First-principles data

formula & space group & functional & Drude plasma frequency [eV] & rms electron group velocity at EF [×10⁵ m/s] & ρ0λ product [×10⁻¹⁶ Ω m²] & lowest free-carrier plasma energy [eV] & max. plasma freq. [eV] & ρλ product along the best axis [×10⁻¹⁶ Ω m²] \\
\hline
Fe7Al2 & P-3m1 & r2SCAN & 5.32 & 4.81 & 11.5 & 4.60 & 5.64 & 10.3 \\